Simulation summary

When MoCdInF6 (P312) is calculated with mBEEF, the unit cell volume (Z = 1) is 169.4 Å³.